| compound | symmetry | method | result |
|---|---|---|---|
| SrLuCo4Ge4 | Cmmm | AM05 | unit cell volume (20 atoms) 315.4 Å³ |
| Sc2NiSi | Amm2 | r2SCAN+rVV10 | unit cell volume 138.3 Å³; number of atoms in the cell 8; volume per atom 17.29 Å³ |